r²SCAN+rVV10 gives Rb2PuSnSe4 (No. 10) a field gradient Vzz (Sn) of 1.46 ×10²¹ V/m² and a field gradient's asymmetry (Sn) of 0.05.
r²SCAN+rVV10 gives K2NaPmBr6 (P21/c) a field gradient Vzz (K) of -0.75 ×10²¹ V/m², a field gradient's asymmetry (K) of 0.54, a quadrupole coupling size (K) of 1.10 MHz, a highest NQR line (K) of 0.576 MHz, a field gradient Vzz (Na) of 0.167 ×10²¹ V/m² and a field gradient's asymmetry (Na) of 0.65.
DFT-r2SCAN gives ordered TiMnRhGa0.5Al0.5 (No. 115) a field gradient Vzz (Ga) of -1.23 ×10²¹ V/m², a field gradient's asymmetry (Ga) of 0.65, a quadrupole coupling size (Ga) of 5.09 MHz, a highest NQR line (Ga) of 2.72 MHz, a field gradient Vzz (Al) of -0.46 ×10²¹ V/m² and a field gradient's asymmetry (Al) of 0.26.
DFT-r2SCAN gives Ba2Ti3Ta4O18 (No. 14) a field gradient Vzz (Ba) of 2.99 ×10²¹ V/m², a field gradient's asymmetry (Ba) of 0.53, a quadrupole coupling size (Ba) of 17.1 MHz and a highest NQR line (Ba) of 8.92 MHz.
DFT-r2SCAN predicts that BaPt2Ge2 (No. 139) has a field gradient Vzz (Ba) of 3.50 ×10²¹ V/m², a field gradient's asymmetry (Ba) of 0.00, a quadrupole coupling size (Ba) of 20.0 MHz, a highest NQR line (Ba) of 9.98 MHz, a field gradient Vzz (Ge) of -7.72 ×10²¹ V/m² and a field gradient's asymmetry (Ge) of 0.00.
DFT-r2SCAN predicts that K2LiCoH6 (No. 164) has a field gradient Vzz (K) of 2.50 ×10²¹ V/m², a field gradient's asymmetry (K) of 0.00, a quadrupole coupling size (K) of 3.65 MHz, a highest NQR line (K) of 1.82 MHz, a field gradient Vzz (Li) of -0.34 ×10²¹ V/m² and a field gradient's asymmetry (Li) of 0.00.
DFT-r2SCAN predicts that La2Cu3Zn2 (No. 63) has a field gradient Vzz (Zn) of -2.97 ×10²¹ V/m², a field gradient's asymmetry (Zn) of 0.40, a quadrupole coupling size (Zn) of 8.77 MHz and a highest NQR line (Zn) of 2.55 MHz.
DFT-r2SCAN predicts that CoIn5 (No. 140) has a field gradient Vzz (Co) of -1.46 ×10²¹ V/m², a field gradient's asymmetry (Co) of 0.00, a quadrupole coupling size (Co) of 14.8 MHz and a highest NQR line (Co) of 3.17 MHz.
DFT-r2SCAN gives Li2EuYF8 (No. 82) a field gradient Vzz (Y) of -3.01 ×10²¹ V/m² and a field gradient's asymmetry (Y) of 0.00.
DFT-r2SCAN gives La3IrPt2Ga3 (No. 189) a field gradient Vzz (La) of 10.3 ×10²¹ V/m², a field gradient's asymmetry (La) of 0.60, a quadrupole coupling size (La) of 51.2 MHz, a highest NQR line (La) of 10.5 MHz, a field gradient Vzz (Ga) of -7.78 ×10²¹ V/m² and a field gradient's asymmetry (Ga) of 0.61.
DFT-r2SCAN gives HfTa(PO4)3 (No. 161) a field gradient Vzz (Hf) of 7.84 ×10²¹ V/m², a field gradient's asymmetry (Hf) of 0.00, a quadrupole coupling size (Hf) of 639 MHz, a highest NQR line (Hf) of 137 MHz, a field gradient Vzz (Ta) of 0.30 ×10²¹ V/m² and a field gradient's asymmetry (Ta) of 0.00.
DFT-r2SCAN predicts that Sc6AgIn5 (Cmmm) has a field gradient Vzz (Ag) of -1.52 ×10²¹ V/m² and a field gradient's asymmetry (Ag) of 0.18.